First-principles data

Crystal; Space group; Case; Functional; Result; measured
cubic perovskite BaRuO3; Pm-3m; -; phonons alone in PBEsol, with the spins held in order, at 300 K; "resistivity due to electron-phonon scattering at room temperature 28.73 uOhm cm; electron mean free path due to electron-phonon scattering at room temperature 4.6 nm"; BaRuO3 (perovskite): resistivity 1800 μΩ cm (300 K)
CaYAl6; P4/mmm; spin-orbit: if heavy; phonons alone in r2SCAN, at 300 K; "resistivity due to electron-phonon scattering at room temperature 12.15 uOhm cm; electronic mean free path ℓ at room temperature from r²SCAN, with any spin–orbit coupling correction included 13.1 nm"; -